Computed values

compound & space group & system & method & remark & result & measured \\
\hline
Ba2MgTe2Cl2 & I4/mmm & - & TASK & - & electron effective mass 0.56 electron masses & - \\
hexagonal AlW$_{2}$B & P6$_{3}$/mmc, #194 & - & r2SCAN & - & formation energy -0.1 eV per atom & - \\
MnIr11Sn12 & P-31m & - & PBEsol & - & density of states within about 0.4 eV of the Fermi level 0.501 states/eV per atom; spin polarisation near the Fermi level -12.15 %; largest spin moment on one atom 3.273 μB & - \\
Im-3m Na(110) on P42/mnm NiF2(110) & - & - & r2SCAN+rVV10 with HSE06 band edges & this method failed a lab check: a barrier's change between two metals on one substrate & electron barrier 2.15 eV; hole barrier 3.84 eV & - \\
orthorhombic CrRb$_{2}$O$_{4}$ & Pnma, #62 & - & r2SCAN & - & field gradient Vzz (Cr) -0.47 ×10²¹ V/m²; field gradient's asymmetry (Cr) 0.88; quadrupole coupling size (Cr) 1.70 MHz; highest NQR line (Cr) 0.953 MHz & - \\
monoclinic GaCdLi$_{3}$ & P2$_{1}$/m, #11 & - & r2SCAN & - & field gradient Vzz (Cd) -4.93 ×10²¹ V/m²; field gradient's asymmetry (Cd) 0.54; field gradient Vzz (Ga) 1.20 ×10²¹ V/m²; field gradient's asymmetry (Ga) 0.05; quadrupole coupling size (Ga) 4.96 MHz; highest NQR line (Ga) 2.48 MHz & - \\
L12 Pt$_{3}$Fe & - & - & r2SCAN & not the ground state & density of states within about 0.4 eV of the Fermi level 0.796 states/eV per atom; spin polarisation near the Fermi level -31.78 %; largest spin moment on one atom 3.579 μB & ordered moment = 3.3 μB (Cu3Au type, for Fe, 0 K, saturation moment) \\
(101) tetragonal Sn$_{4}$IrLi surface & I4/mcm, #140 & Sn termination above Li and, on the other side, Sn termination above Ir & r2SCAN & - & mean surface energy 0.87 J/m²; mean tensile surface stress averaged over directions 0.9 N/m & - \\
amorphous Hf52Al31Si17 oxide & - & - & r2SCAN+rVV10 & a learned potential made the glass & density 6.66 g/cm³ & - \\
tetragonal Cu$_{12}$Ni$_{4}$Tb$_{7}$CsSi$_{14}$Sb$_{2}$ & P4/mmm, #123 & - & r2SCAN & - & volume 17 Å³ per atom & - \\
monoclinic HgCu$_{2}$GeTeS$_{3}$ & Cm, #8 & - & r2SCAN & - & energy above hull 73 meV/atom; cohesive energy 3.20 eV/atom; density 5.91 g/cm³; formation energy with spin-orbit coupling -0.293 eV/atom & - \\
VFeSb(110) grown on tetragonal ZrO$_{2}$(100), coincidence cell 2 & - & - & r2SCAN+rVV10 with HSE06 band edges & - & valence offset (film less substrate) 3.32 eV; conduction offset (film less substrate) -0.927 eV & - \\